{"formula": "CsK2CuO2", "sg": "P42/m", "xc": "r²SCAN", "crystal density [g cm⁻³]": 3.64, "energy relative to competing phases [meV per atom]": 29, "cohesion energy [eV/atom]": 3.14}
{"formula": "BaCa2Br6", "sg": "C2/c", "xc": "r²SCAN+rVV10", "crystal density [g cm⁻³]": 3.80, "cohesion energy [eV/atom]": 4.08}